Calculated properties

With r²SCAN+rVV10, we obtain for La6SnSe5 (C2/m, no. 12) a band center ε_5p − E_F of occupied Sn states of -1.55 eV, a Se 4p electron count per atom (filled states) of 4.5 and a band center ε_4p − E_F of occupied Se states of -4.32 eV.
Calculations on SrLa4As5 (Immm, no. 71) with r²SCAN+rVV10 yield a band center ε_4p − E_F of occupied As states of -1.08 eV.
With r²SCAN, we obtain for CuIn2AsS2 (I-4m2) a band center ε_4s − E_F of occupied As states of -11.18 eV, an As 4p electron count per atom (filled states) of 3.8, a band center ε_4p − E_F of occupied As states of -3.17 eV, a S 3p electron count per atom (filled states) of 4.7 and a band center ε_3p − E_F of occupied S states of -3.98 eV.
With r²SCAN+rVV10, we obtain for InRh4Te8 (F-43m, no. 216) a band center ε_5s − E_F of occupied Te states of -11.47 eV, a Te 5p electron count per atom (filled states) of 4.1 and a band center ε_5p − E_F of occupied Te states of -3.16 eV.